DFT results

Within optB88-vdW, antifluorite magnesium stannide (+3% biaxial strain in the (001) plane, other dimensions held) is found to have a softest optical mode frequency at q = 0 (negative if unstable) of 157.5 cm⁻¹. Within GGA-PBEsol, AgCuAl (space group P3m1) is found to have a softest optical mode frequency at q = 0 (negative if unstable) of 83.14 cm⁻¹, a phonon-limited basal-plane resistivity at 300 K of 7.083 μΩ·cm, a phonon contribution to the c-axis resistivity at 300 K of 5.953 μΩ·cm, an e-ph coupling constant of 0.335 and an electron mean free path at 300 K of 14.59 nm. Within PET-MAD-S 1.6 (machine-learned potential), TaNb2CN2 (space group P-6m2) is found to have a softest optical mode frequency at q = 0 (negative if unstable) of 127.1 cm⁻¹. Within SevenNet-l3i5+D3(BJ) (machine-learned potential), SbInSe2Te (space group #160) is found to have a softest optical mode frequency at q = 0 (negative if unstable) of 43.64 cm⁻¹. 2H-SiC (space group P63mc) (+0.75% biaxial strain in the (0001) plane) was studied in GGA-PBE, where its softest optical mode frequency at q = 0 (negative if unstable) equals 266.5 cm⁻¹. magnesium antimonide (space group #164) (-1% uniaxial strain along [11-20]) was studied in r²SCAN, where its softest optical mode frequency at q = 0 (negative if unstable) equals 77.13 cm⁻¹. Within GGA-PBEsol, β1-Cu3Al (+2.4% biaxial strain in the (001) plane) is found to have a softest optical mode frequency at q = 0 (negative if unstable) of 156.2 cm⁻¹. hexagonal molybdenum phosphide (at 6 GPa) was studied in GGA-PBEsol, where its softest optical mode frequency at q = 0 (negative if unstable) equals 425.0 cm⁻¹, its phonon-limited basal-plane resistivity at 300 K equals 10.56 μΩ·cm, its phonon contribution to the c-axis resistivity at 300 K equals 7.651 μΩ·cm, its e-ph coupling constant equals 0.261 and its electron mean free path at 300 K equals 12.06 nm. HgZnS2 (space group R3m) (+1% biaxial strain in the (0001) plane) was studied in LDA, where its softest optical mode frequency at q = 0 (negative if unstable) equals 35.46 cm⁻¹. GeSn2SiO8 (space group #35) was studied in MACE-MPA-0 (machine-learned potential), where its softest optical mode frequency at q = 0 (negative if unstable) equals 145.0 cm⁻¹. ScAlN2 (space group #166) (+1.6% biaxial strain in the (0001) plane) was studied in GGA-PBEsol, where its softest optical mode frequency at q = 0 (negative if unstable) equals 209.5 cm⁻¹, its mean κ_lat (T = 300 K) equals 19.94 W/(m·K), its phonon thermal conductivity κ_ph in the plane normal to c at 300 K equals 19.46 W/(m·K), its lattice thermal conductivity in the c direction at 300 K equals 20.89 W/(m·K) and its mean phonon thermal conductivity κ_ph at 300 K, excluding phonon-isotope scattering equals 19.94 W/(m·K). Within GGA-PBEsol, NaNCO (space group R3m) (+0.5% biaxial strain in the (0001) plane) is found to have a softest optical mode frequency at q = 0 (negative if unstable) of 114.6 cm⁻¹. Within GGA-PBEsol, WTaAl2 (space group #123) is found to have a softest optical mode frequency at q = 0 (negative if unstable) of 75.01 cm⁻¹. Within GGA-PBEsol, GaBAs2 (space group P-4m2) (+1% biaxial strain in the (001) plane) is found to have a softest optical mode frequency at q = 0 (negative if unstable) of 106.3 cm⁻¹, a mean κ_lat (T = 300 K) of 47.36 W/(m·K), a phonon thermal conductivity κ_ph in the plane normal to c at 300 K of 52.22 W/(m·K), a lattice thermal conductivity in the c direction at 300 K of 37.65 W/(m·K) and a mean phonon thermal conductivity κ_ph at 300 K, excluding phonon-isotope scattering of 49.93 W/(m·K). Ti2CO (space group #166) was studied in MACE-MPA-0 (machine-learned potential), where its softest optical mode frequency at q = 0 (negative if unstable) equals 184.5 cm⁻¹. Within LDA, Janus SnSSe (space group P3m1) (+2% biaxial strain in the (0001) plane) is found to have a softest optical mode frequency at q = 0 (negative if unstable) of 150.8 cm⁻¹.